DFT results

TlCsO₂ (R3̄m, #166) was studied in DFT-r2SCAN, where its highest infrared-active longitudinal optical mode frequency equals 407 cm^-1.
Within DFT-r2SCAN, CrRh₂Si (I4/mmm, #139) is found to have an average Bader charge of Rh of -0.69 e, an average Bader charge of Cr of 0.99 e and an average Bader charge of Si of 0.38 e.
NbMg₂N₃ (C2/c, #15) was studied in r²SCAN with HSE06 band edges, where its p-type doping limit above the VBM equals 0.77 eV and its n-type doping limit below the CBM equals 0.01 eV.
Within DFT-HSE06, Nb₃SIBr₆ (P3m1, #156) is found to have a calculated Eg^dir of 1.58 eV, a calculated electronic band gap Eg with SOC included of 1.58 eV and a calculated lowest direct energy gap with spin–orbit effects of 1.58 eV.